LaScS<sub>3</sub> (Pnma, orthorhombic) by HSE06 => unit cell volume 454.6 Å³, number of atoms in the cell 20
Sc<sub>2</sub>InN (P6<sub>3</sub>/mmc, hexagonal) by r2SCAN => unit cell volume (8 atoms) 137.1 Å³
Cs<sub>2</sub>AgPBr<sub>6</sub> (Fm-3m, cubic) by r2SCAN+rVV10 => unit cell volume 1237 Å³, number of formula units Z 4, volume per atom 30.92 Å³
Ti<sub>4</sub>AlPbC<sub>2</sub> (P-6m2, hexagonal) by LAK => conventional cell volume 121.1 Å³, number of atoms in the cell 8
lanthanum tantalate (LaTaO<sub>4</sub>) (I4<sub>1</sub>/a, tetragonal) by SCAN+rVV10 => unit cell volume (24 atoms) 334.2 Å³
HfVN<sub>2</sub> (P4/mmm, tetragonal) by PBE (remark: not the ground state) => cell volume (4 atoms) 42.25 Å³
BiGaSe3 (P21/m) by r2SCAN+rVV10 => volume of the conventional unit cell 281.6 Å³, number of atoms in the cell 10
aluminium vanadate (AlVO<sub>4</sub>) (F-43m, cubic) by MS2 => volume of the conventional unit cell (24 atoms) 508.2 Å³
selenium disulfide (SeS<sub>2</sub>) (R-3m, rhombohedral) by optPBE-vdW => conventional cell volume (hexagonal axes, 9 atoms) 203.8 Å³, volume per atom 22.64 Å³
Th<sub>4</sub>PNAs<sub>2</sub>O<sub>2</sub> (Pm, monoclinic) by PBEsol => unit cell volume (10 atoms) 211.1 Å³, volume per atom 21.11 Å³
La<sub>3</sub>V<sub>2</sub>N<sub>6</sub> (I4/mmm, tetragonal) by r2SCAN => unit-cell volume (Z = 2) 304.3 Å³
3R-cuprous aluminate by PBE => cell volume V (hexagonal axes) 123.1 Å³, number of atoms in the cell 12
CdGeI<sub>4</sub> (C2/m, monoclinic) by rev-vdW-DF2 => unit-cell volume 430.6 Å³, number of formula units Z 2
Ca<sub>2</sub>ZrPbO<sub>6</sub> (P4/mmm, tetragonal) by PBE => volume of the unit cell (10 atoms) 148.7 Å³
NiIn<sub>2</sub> (I4/mmm, tetragonal) by r2SCAN => volume of the conventional unit cell (12 atoms) 233.6 Å³, volume per atom 19.47 Å³
GdCoPbSi<sub>2</sub> (Aem2, orthorhombic) by PBEsol => unit cell volume (20 atoms) 370.8 Å³
NiTeO3 (Pnma) by r2SCAN+U => unit-cell volume (20 atoms) 234.8 Å³
HfW<sub>2</sub>N<sub>3</sub> (P2<sub>1</sub>/m, monoclinic) by HSE06 => unit cell volume (12 atoms) 125.8 Å³
Ho<sub>2</sub>NiAs<sub>2</sub> (P6<sub>3</sub>/mmc, hexagonal) by r2SCAN => unit cell volume (10 atoms) 201.9 Å³, volume per atom 20.19 Å³
Rb4Hg2O (C2/m) by PBEsol => unit cell volume 524.3 Å³, number of atoms in the cell 14
Sc<sub>3</sub>Zr<sub>6</sub>Hg<sub>4</sub>B<sub>16</sub> (C2/m, monoclinic) by r2SCAN => volume of the conventional unit cell (Z = 2) 726.7 Å³, volume per atom 12.53 Å³
tetragonal AgI (P4/nmm) by GFN1-xTB (tight binding) (remark: doubtful: it relaxed to a cell whose proportions differ from the given one's by over 8%) => cell volume (Z = 2) 125.6 Å³
Li3Cl2Br (P-6m2) by PBE+D3(BJ) => cell volume V (Z = 1) 104.7 Å³, volume per atom 17.46 Å³
Gd<sub>8</sub>Hf<sub>8</sub>O<sub>27</sub> (P-4m2, tetragonal) by r2SCAN => unit-cell volume 583.9 Å³, number of formula units Z 1, volume per atom 13.58 Å³